First-principles data

- ScNi4In (F-43m): r2SCAN+rVV10 cell volume 315.8 Å³, number of atoms in the cell 24
- PtIr (Pmmn): vdW-DF-cx cell volume (Z = 2) 58.64 Å³
- BaCrB3O7 (Cmme): PBE+U cell volume 471.8 Å³, number of atoms in the cell 48
- lithium iodate (P63): r2SCAN cell volume 133.6 Å³, number of formula units Z 2
- Fe2Co5Si (Pbam): r2SCAN cell volume 175.7 Å³, number of atoms in the cell 16
- NaGd2AsS2 (P-3m1): PBE cell volume 146.0 Å³, number of atoms in the cell 6
- Zr2Nb2CoIrSi4 (C222): r2SCAN cell volume 326.0 Å³, number of formula units Z 2, volume per atom 16.30 Å³
- YMgZn (P-62m): r2SCAN cell volume (Z = 3) 203.7 Å³
- Nb2AsC MAX phase (P63/mmc): PBEsol cell volume (8 atoms) 112.2 Å³
- Ba2Ag (R-3m): PBEsol cell volume (hexagonal axes) 433.0 Å³, number of formula units Z 3, volume per atom 48.11 Å³
- BaNbNO2 (P4mm): r2SCAN cell volume (Z = 1) 73.15 Å³
- tantalum pentoxide (I4/m): r2SCAN cell volume (56 atoms) 900.5 Å³, volume per atom 16.08 Å³
- Y3Ni2PdIn3 (P-62m): r2SCAN cell volume 186.3 Å³, number of atoms in the cell 9
- Rb2ReBr6 (P-3m1): r2SCAN+rVV10 cell volume 282.7 Å³, number of formula units Z 1
- Tl3TaS4 (I-43m): r2SCAN cell volume 464.8 Å³, number of formula units Z 2
- ScSnN (P-6m2): PBEsol cell volume 101.6 Å³, number of atoms in the cell 6, volume per atom 16.94 Å³
- BaLa5Se8 (I-4): r2SCAN cell volume 779.5 Å³, number of atoms in the cell 28, volume per atom 27.84 Å³
- Bi2HgO4 (C2/m): r2SCAN+rVV10 cell volume (28 atoms) 458.9 Å³
- LuY4Co4Al3 (Cmcm): r2SCAN cell volume 951.4 Å³, number of formula units Z 4, volume per atom 19.82 Å³
- ordered LiTa0.5Nb0.5O3 (R3): PBE cell volume (hexagonal axes, 30 atoms) 325.1 Å³
- Sc4Co4Zn3In (Amm2): PBE cell volume (Z = 2) 383.5 Å³
- K2Hg2IrO6 (C2/m): r2SCAN cell volume 420.2 Å³, number of atoms in the cell 22
- ordered In0.4Al0.6P0.8Sb0.2 (Imm2): MS1 cell volume 487.5 Å³, number of atoms in the cell 20, volume per atom 24.38 Å³
- CuAu-ordered In0.5Ga0.5P (P-4m2): GFN1-xTB (tight binding) cell volume 96.26 Å³, number of atoms in the cell 4
- Ge2STe3 (Cm): rev-vdW-DF2 cell volume 399.3 Å³, number of formula units Z 2
- SrIn2Sn (P21/m): r2SCAN cell volume 249.4 Å³, number of atoms in the cell 8, volume per atom 31.18 Å³
- SrPd5Sn3 (Cmcm): r2SCAN cell volume 763.2 Å³, number of atoms in the cell 36
- SrZnP (C2/m): r2SCAN+SOC cell volume (Z = 4) 283.7 Å³
- neodymium ditelluride (P4/nmm): revPBE cell volume (Z = 2) 191.0 Å³, volume per atom 31.84 Å³
- ordered In0.125Sc0.875N (R-3m): SevenNet-0 (machine-learned potential) cell volume (hexagonal axes, 48 atoms) 558.8 Å³
- YNi5 (P6/mmm): MACE-MPA-0 (machine-learned potential) cell volume 82.04 Å³, number of atoms in the cell 6, volume per atom 13.67 Å³
- Si5P6H14 (I213): r2SCAN cell volume 7377 Å³, number of atoms in the cell 100